First-principles data

With DFT (PBEsol), we obtain for TaNbN2 [Imm2] (-2% biaxial strain in the (001) plane) a longest N–neighbour distance in the first coordination sphere of 2.250 angstrom and a lattice strain Δd/d0 of the (001) planes of 0.980 %.

With HSE06+D3, we obtain for C₈H₂₀Cu₂I₂N₄S₄ [P-1, no. 2] a longest N–neighbour distance in the first coordination sphere of 1.017 angstrom.

Calculations on C₂H₂BClF₃N [P-1, no. 2] with r²SCAN+D3(BJ) yield a longest N–neighbour distance in the first coordination sphere of 1.142 angstrom.